DFT results

We ran r2SCAN on the Mg 2p core level of MgMoN2 (P63/mmc) (reference: magnesium, in space group 194) and found that its binding energy from the valence band top is 50.08 eV, its binding energy shift is 0.58 eV, its initial state part of the shift is -0.67 eV and its screening part of the shift is 1.25 eV.
When BaPd2Zn5 (Immm) is calculated with r2SCAN, the states at the Fermi level per eV per atom of its element (Ba 5d) is 1.00, the states at the Fermi level per eV per atom of its element (Pd 4d) is 0.15 and the states at the Fermi level per eV per atom of its element (Zn 3d) is 0.007.
We ran r2SCAN on WNb3Si3Ge (Pm) (remark: doubtful: differences from other cells or methods may come from unequal k-meshes, smearings or other settings) and found that its electron-phonon coupling constant λ is 0.657 and its electrons' mean free path at 300 K is 4.002 nm.
When CaBi2TiO6 (R3) is calculated with r2SCAN, the mean phonon frequency (Ca) is 252 cm-1, the mean phonon frequency (Bi) is 94 cm-1, the mean phonon frequency (Ti) is 309 cm-1 and the mean phonon frequency (O) is 370 cm-1.
We ran r2SCAN+rVV10 on C12H9I2N3Pb (Cc) and found that its energy above hull is 147 meV/atom, its cohesive energy is 5.06 eV/atom, its density is 3.09 g/cm³ and its formation energy with spin-orbit coupling is -0.085 eV/atom.
We ran r2SCAN on Au3InGa2 (P21/m) and found that its absorption of a small sphere in water (400 to 700 nm) is 13 μm²/μm³ and its absorption of a small sphere in water (700 to 1350 nm) is 2.8 μm²/μm³.
We ran r2SCAN with spin–orbit coupling on RbTl2Br3 (Immm) and found that its valence spin splitting is 0.00 meV, its valence spin splitting coefficient α is 0.00 eV Å, its conduction spin splitting is 0.00 meV and its conduction spin splitting coefficient α is 0.00 eV Å.
When the (10-10) facet of KZnSb (P63/mmc) (outermost layer Zn (out of ZnSb), subsurface Sb (out of ZnSb) and 2 K, from the bulk band edges) is calculated with r2SCAN+rVV10, the surface electron affinity is 1.91 eV.
When Hf4PtCu (P4/mmm) is calculated with SevenNet-0 (machine-learned potential), the lowest optical phonon at the zone centre (negative if imaginary) is 49.82 cm⁻¹.
We ran r2SCAN+U on BaTm2NiO5 (Immm) and found that its field gradient Vzz (Ba) is -11.7 ×10²¹ V/m², its field gradient's asymmetry (Ba) is 0.66, its quadrupole coupling size (Ba) is 66.9 MHz, its highest NQR line (Ba) is 35.8 MHz, its field gradient Vzz (Ni) is -13.7 ×10²¹ V/m² and its field gradient's asymmetry (Ni) is 0.03.
We ran r2SCAN on Y12Co6Sn (Im-3) and found that its states at Fermi level with spin-orbit coupling is 0.53 per eV per atom.
When LuSc2InN4 (Pmmm) is calculated with r2SCAN, the mean electron mass is 0.33 m_e.
We ran PBEsol on MgCd3O4 (I4/mmm) and found that its energy of formation is -1.43 eV/atom.
When Ba3HoRu2O9 (P63/mmc) is calculated with r2SCAN and HSE06, the electronic permittivity is 5.60, the ionic permittivity is 18.3, the refractive index is 2.37, the birefringence is 0.513, the reflectance below the gap is 0.165 and the electronic polarisability is 31.5 Å³ per formula unit.
We ran r2SCAN on PbCd3Se3Te (Pmm2) (+1.5% biaxial strain in the (010) plane) and found that its lowest optical phonon at the zone centre (negative if imaginary) is 23.46 cm⁻¹, its mean electronic relative permittivity is 6.810 and its long-wavelength refractive index (mean over directions) is 2.610.
We ran HSE06 on the (011) facet of cesium copper tribromide (C2221) (outermost layer a half-occupied layer of Br, subsurface CuBr, from the bulk band edges) and found that its surface ionization energy is 7.03 eV.
We ran r2SCAN on 1:2 ordered perovskite barium calcium niobate and found that its mean longitudinal polar phonon is 63 meV.
When Ba5Cd (C2/m) is calculated with PET-OMat-S (machine-learned potential), the volume is 55.3 Å³/atom.
When PbCrO(BO3) (Pnma) is calculated with r2SCAN+U, the mean on site force constant (Pb) is 142 N/m, the mean on site force constant (Cr) is 386 N/m, the mean on site force constant (B) is 594 N/m and the mean on site force constant (O) is 306 N/m.
We ran PBEsol on Zr4GaN2S (P-6m2) and found that its density of states within about 0.4 eV of the Fermi level is 0.395 states/eV per atom.
When K5AuAs2 (P63/mmc) is calculated with r2SCAN+rVV10 (remark: has imaginary modes), the highest phonon frequency is 225 cm-1 and the highest longitudinal phonon frequency at gamma is 225 cm-1.
We ran PBEsol+U on BaMnSO (P21/m) (+2% biaxial strain parallel to (010)) and found that its largest spin moment on one atom is 4.412 μB.
We ran r2SCAN on CuHg2F8 (C2/m) and found that its states at Fermi level with spin-orbit coupling is 0.21 per eV per atom.
When Sc3Os3BeGe2 (P-62m) is calculated with r2SCAN, the volume is 15.2 Å³/atom.